DFT results

crystal; symmetry; method; orientation-averaged linear thermal expansion coefficient α_L(300 K) [ppm/°C]; Gruneisen gamma at 300 K; C_p at 300 K [J/(mol K)]; entropy at 298.15 K [J/(mol K)]
chalcopyrite AgAlS2; I-42d; PET-OMAD-S (machine-learned potential); 3.669; 0.444; 88.12; 126.32